First-principles data

[r2SCAN with HSE06 band edges] strontium lutetium oxide in No. 62, V_O defect, site 4c at 0.48 0.25 0.28 (remark: further charges may be stable): (+1/+2) defect level above the top of the valence band = 2.82 eV, (+1/+2) defect level below the bottom of the conduction band = 2.48 eV, (0/+1) defect level above the top of the valence band = 4.00 eV, (0/+1) defect level below the bottom of the conduction band = 1.30 eV